Within DFT-r2SCAN, rhombohedral Fe7Th2 is found to have an elastic constant (C11) of 186 GPa, an elastic constant (C12) of 75.0 GPa, an elastic constant (C13) of 80.9 GPa, an elastic constant (C33) of 198 GPa, an elastic constant (C44) of 50.2 GPa and an elastic constant (C14) of 7.1 GPa.
Within r2SCAN+rVV10, U3LiK3S8 (R-3m) is found to have a nearest neighbours (U–S) of 2.69 Å, a nearest neighbours (Li–S) of 2.79 Å and a nearest neighbours (K–S) of 3.14 Å.
Ru3MnCu3CaO12 (R-3) was studied in r2SCAN+U, where its net magnetic moment equals 0.00 μB/atom.
Th2CoC (Cmcm) was studied in DFT-r2SCAN, where its plasma frequency equals 3.64 eV, its rms Fermi velocity equals 4.16 ×10⁵ m/s, its resistivity times mean free path equals 17.1 ×10⁻¹⁶ Ω m², its lowest plasma frequency equals 1.36 eV, its highest plasma frequency equals 4.57 eV and its resistivity times mean free path along best axis equals 11.3 ×10⁻¹⁶ Ω m².